Computed values

## monoclinic LiCuF4 (P2_1/c)
r²SCAN shifted to the HSE06 gap results
onset of direct absorption at 1 per μm: 3.46 eV
theoretical onset above band gap: 0.18 eV
onset of direct absorption at 10 per μm: 3.46 eV
direct absorption at 589 nm: 0.00 per μm
efficiency of an ideal solar cell 0.5 μm thick by direct absorption: 1.4 %

## Sr2EuTaO6 (R-3)
r²SCAN results
remark: the magnetic order is undecided
largest atomic moment: 5.92 μB
magnetisation: 0.48 T
lead of parallel spins over the best other order: 1 meV per magnetic atom

## monoclinic Ba4AsPBr2 (P2/m)
r²SCAN + SOC results
valence spin splitting: 0.00 meV
valence spin splitting coefficient α: 0.00 eV Å
conduction spin splitting: 0.00 meV
conduction spin splitting coefficient α: 0.00 eV Å

## monoclinic Ge(TeO3)2 (P2_1/c)
r²SCAN + SOC results
valence spin splitting: 0.00 meV
valence spin splitting coefficient α: 0.00 eV Å
conduction spin splitting: 0.00 meV
conduction spin splitting coefficient α: 0.00 eV Å

## orthorhombic La2Te5 (Cmcm)
r²SCAN+rVV10 results
mean Bader charge (La): 1.69 e
mean Bader charge (Te): -0.67 e

## Ca2LaCu6 (P6/mmm)
r²SCAN results
mean Bader charge (Ca): 1.39 e
mean Bader charge (La): 1.45 e
mean Bader charge (Cu): -0.70 e

## monoclinic osmium digermanide (C2/m)
r²SCAN+D4 results
lattice constant a: 8.975 Å
lattice constant b: 3.102 Å
lattice constant c: 7.690 Å
cell angle β: 119.19 degrees

## triclinic C14H15N3O4 (P-1)
r²SCAN+rVV10 results
mean electron effective mass: 2.10 electron masses

## hexagonal Co5Ni (P-62m)
r²SCAN results
density: 9.25 g/cm³
cohesive energy: 4.68 eV/atom
states at Fermi level: 0.83 per eV per atom

## monoclinic BiCuVO6 (Pc)
r²SCAN+rVV10 results
formation energy: -1.44 eV per atom

## trigonal Rb2GdTmO4 (P-3m1)
r²SCAN results
mean electron effective mass: 0.72 electron masses

## cubic ordered Hg0.25Cd0.75Se (P-43m)
r²SCAN results
mean static permittivity: 13.1
mean polar phonon: 18 meV
mean phonon: 15 meV

## triclinic C10H8Br2Cl2Bi2Pt (P-1)
HSE06+D3(BJ) results
formation energy: 0.15 eV per atom

## monoclinic lead dioxide (P2/m)
r²SCAN results
density: 8.96 g/cm³
energy above competing phases: 75 meV/atom
cohesive energy: 3.72 eV/atom
lab value: PbO2 (P42/mnm): cohesive energy 3.34 eV per atom (heats of formation); PbO2 (phase not stated): density 9375 kg/m³ (tetragonal)

## monoclinic CrSO4·3H2O (Cc)
r²SCAN+U results
theoretical least direct gap: 2.50 eV

## trigonal Mg2Pd3Sb (P-3m1), +2.4% biaxial strain parallel to (0001)
PET-MAD-S 1.6 (machine-learned potential) results
remark: without LO-TO splitting
highest zone-center phonon frequency: 254 cm⁻¹

## rhombohedral CaZr3Rh4 (R-3m)
r²SCAN results
plasma frequency: 4.45 eV
rms Fermi velocity: 4.72 ×10⁵ m/s
resistivity times mean free path: 12.2 ×10⁻¹⁶ Ω m²
lowest plasma frequency: 4.05 eV
highest plasma frequency: 4.64 eV
resistivity times mean free path along best axis: 11.4 ×10⁻¹⁶ Ω m²

## MoGe2 (Pnma), electrons
r²SCAN + SOC results
remark: The undoped crystal's own electrons and holes change the coefficient by 10 μV/K or more up to 10²⁰ per cm³ at 300 K, up to 10²⁰ at 600 K and up to 10²¹ at 900 K, and the second set's often at heavier doping and lower temperature too. Those values, of which some even have their sign reversed, hang on the overlap, and on giving electrons and holes the same relaxation time
Seebeck coefficient at 600 K (doping 1e+18 per cm³): 1 μV/K
Seebeck coefficient at 600 K (doping 1e+21 per cm³): -44 μV/K

## monoclinic AuZrAsO5 (C2/c)
HSE results
volume: 14.8 Å³ per atom

## tetragonal CuMgSi4O10 (P4/ncc)
r²SCAN results
formation energy: -2.69 eV per atom

## ordered Hf0.5Zr0.5O2 (Pc), aluminum–yttrium defect pair (AlHf–YZr), ordered alloy phase
HSE results
metastable transition level above valence band (-1/-2): 1.25 eV
metastable transition level below conduction band (-1/-2): 4.34 eV

## monoclinic TiMnO4 (P2/c), (001) surface, 7.3 Å thin film
PBEsol+DMFT results
remark: not the ground state
largest lasting moment of a d shell in the paramagnet: 2.906 μB
largest instantaneous moment of a d shell: 3.106 μB

## monoclinic BaNbP2O8 (C2/m), uniaxial strain ε = +1.5% along [100]
r²SCAN results
lowest optical phonon at the zone centre (negative if imaginary): 61.13 cm⁻¹

## Ta6W5Mo (Immm)
PET-OMAD-S (machine-learned potential) results
volume: 16.5 Å³ per atom

## TlScS2 (P63/mmc)
r²SCAN results
highest phonon frequency: 367 cm-1
mean phonon frequency: 170 cm-1
Debye temperature of the mean phonon frequency: 326 K
widest phonon gap: 0 cm-1
zero point energy: 31.6 meV/atom
isochoric specific heat at 298 K: 0.297 J/(g K)

## orthorhombic ordered Hf0.75Ti0.25C (Cmmm)
r²SCAN results
unscreened plasma energy of free electrons: 3.63 eV
lowest plasmon: 21.63 eV
sunlight absorbed by an opaque piece: 51 %
daylight through a 10 nm film: 31 %
width of hyperbolic range: 0.00 eV
mean interband ε2 from 800 to 2500 nm: 25

## orthorhombic ScHfPd4Si2 (Amm2)
r²SCAN results
interband ε2 (3 eV): 13
interband ε2 (5 eV): 7.7

## orthorhombic KCeAuS3 (Cmcm)
r²SCAN+rVV10 results
net magnetic moment: 0.00 μB per atom

## RbLiS (P4/nmm), holes
HSE06 + SOC results
highest power factor over relaxation time (300 K): 15 ×10¹⁰ W/(m K² s)
highest power factor over relaxation time (600 K): 36 ×10¹⁰ W/(m K² s)
highest power factor over relaxation time (900 K): 52 ×10¹⁰ W/(m K² s)

## orthorhombic Nb2PS10 (P2_12_12), nitrogen dopant on a sulfur site (NS), on the 4c site with fractional coordinates (0.06, 0.62, 0.4)
r²SCAN+rVV10 with HSE06 band edges results
zero phonon line (electron capture at charge 0): 1.32 eV
relaxation energy (electron capture at charge 0): 0.12 eV
mean phonon energy (electron capture at charge 0): 50 meV
emission peak if radiative (electron capture at charge 0): 1.20 eV

## hexagonal Hf3Pd2ZnAl3 (P-62m)
r²SCAN results
mean Bader charge (Hf): 1.59 e
mean Bader charge (Pd): -2.56 e
mean Bader charge (Zn): -2.47 e
mean Bader charge (Al): 0.94 e

## Pb (001) on Pd2Si (11−21)
r²SCAN+rVV10 results
work of separation: 1.46 J/m²
work of adhesion (at most twice the metal's surface energy): 0.93 J/m²
contact angle: 0 degrees
spacing: 2.09 Å